{"compound": "KDyCdTe3", "space_group": "Cmcm", "method": "r²SCAN+rVV10", "E_f [eV per atom]": -1.3}
{"compound": "Zn2CoTeO6", "space_group": "C2/c", "method": "r²SCAN+U", "electron m* at 13° relative to [10−1] [m_e]": 0.30, "electron effective mass along b [m_e]": 0.32, "electron m* at 19° relative to [101] [m_e]": 0.33}
{"compound": "Mg3IrBi", "space_group": "Pmma", "method": "r2SCAN meta-GGA", "density [g/cm³]": 7.26}
{"compound": "Ca2PtO4", "space_group": "Pbam", "system": "temperature: 600 K", "method": "r2SCAN meta-GGA", "phonon frequency below which 50% of the heat is carried for a grain size of 100 nm [1/cm]": 115, "phonon frequency below which 90% of the heat is carried for a grain size of 100 nm [1/cm]": 315}